Calculated properties

## ordered Ba₀.₅Sr₀.₅Mg₂Ag₃ in P6/mmm
mBEEF results
unit cell volume: 281.0 Å³
number of atoms in the cell: 12

## ZnPdRuCa₂ in Imm2
r2SCAN meta-GGA results
unit cell volume (Z = 2): 206.9 Å³

## YCuMoWO8 in P1
vdW-DF results
unit cell volume: 161.9 Å³
number of atoms in the cell: 12

## Cu₂Li₂Rb₂SeS₂ in I4̄m2
rev-vdW-DF2 results
unit cell volume (Z = 2): 366.3 Å³

## Tl₄SiC₄ in P6₃mc
DFT (PBEsol) results
unit cell volume (Z = 2): 306.1 Å³

## TiZr₂HfN₄ in Pmm2
r2SCAN meta-GGA results
unit cell volume: 90.65 Å³
number of formula units Z: 1
volume per atom: 11.33 Å³

## C₆H₁₄Cl₂N₈Sn in P2₁/c
r2SCAN+rVV10 results
unit cell volume: 656.0 Å³
number of formula units Z: 2

## ordered CdSe₀.₅Te₀.₅ in P4̄m2
MACE-MPA-0 (machine-learned potential) results
unit cell volume (4 atoms): 133.4 Å³
volume per atom: 33.35 Å³

## NaCl-type BaS
rev-vdW-DF2 results
unit cell volume: 259.2 Å³
number of formula units Z: 4

## Sn₂SrPbSe₆ in Imm2
AM05 results
unit cell volume (Z = 2): 577.6 Å³
volume per atom: 28.88 Å³

## 3C-SiC in F-43m
AFQMC results
unit cell volume: 82.87 Å³
number of formula units Z: 4

## NaO in Cmce
MACE-MPA-0 (machine-learned potential) results
unit cell volume (16 atoms): 222.7 Å³

## NiCa₂O₄ in Fd3̄m
MACE-MPA-0 (machine-learned potential) results
unit cell volume (Z = 8): 769.3 Å³

## In2SbAs in Pmm2
DFT (PBE) results
unit cell volume: 391.9 Å³
number of formula units Z: 3
volume per atom: 32.66 Å³

## galena (PbS) in Fm3̄m
rev-vdW-DF2 results
unit cell volume: 221.4 Å³
number of formula units Z: 4

## NiRu₂V in P4/mmm
DFT (PBEsol) results
unit cell volume (Z = 1): 49.64 Å³

## AlCoRhTi in P4mm
DFT (PBEsol) results
unit cell volume (4 atoms): 52.13 Å³

## InCsBr₃ in R3̄
SevenNet-l3i5 (machine-learned potential) results
unit cell volume (hexagonal axes, 30 atoms): 1189 Å³

## ordered In₀.₂₅Al₀.₇₅As in P3m1
PBEsol+SOC results
unit cell volume (8 atoms): 192.6 Å³

## cubic LaAlO3 in Pm-3m
WC results
unit cell volume (5 atoms): 54.14 Å³

## Sb₂WO₆ in Aea2
DFT (PBEsol) results
unit cell volume: 486.3 Å³
number of atoms in the cell: 36

## Zn₂AsPO₇ in Cm
r2SCAN meta-GGA results
unit cell volume: 251.7 Å³
number of atoms in the cell: 22
volume per atom: 11.44 Å³

## Ca2CuCoN2 in Pmmm
r2SCAN meta-GGA results
unit cell volume: 90.18 Å³
number of formula units Z: 1

## ZnSe
CHGNet 0.3.0 (machine-learned potential) results
unit cell volume (Z = 4): 189.4 Å³
volume per atom: 23.67 Å³